Crystal; Symmetry; Functional; Result
BiLa2Sb; R-3m; r²SCAN+rVV10; "energy above hull 0.0 meV/atom; cohesive energy 4.86 eV/atom; states at Fermi level 0.08 per eV per atom; unenhanced Sommerfeld coefficient 0.72 mJ/(mol K²); density 7.10 g/cm³; formation energy with spin-orbit coupling -1.412 eV/atom"
Ge6Mn7Zr4; Im-3m; r2SCAN meta-GGA; "energy above hull 98 meV/atom; cohesive energy 4.50 eV/atom; states at Fermi level 0.57 per eV per atom; unenhanced Sommerfeld coefficient 22.8 mJ/(mol K²); density 7.27 g/cm³"
AlBa3Sn3; C2/m; r2SCAN meta-GGA; "energy above hull 29 meV/atom; cohesive energy 3.48 eV/atom; states at Fermi level 0.28 per eV per atom; unenhanced Sommerfeld coefficient 4.62 mJ/(mol K²); density 5.24 g/cm³; formation energy with spin-orbit coupling -0.704 eV/atom"
ThAu2Ge2; I4/mmm; r2SCAN meta-GGA; "energy above hull 72 meV/atom; cohesive energy 4.58 eV/atom; states at Fermi level 0.31 per eV per atom; unenhanced Sommerfeld coefficient 3.65 mJ/(mol K²); density 12.54 g/cm³; formation energy with spin-orbit coupling -0.480 eV/atom"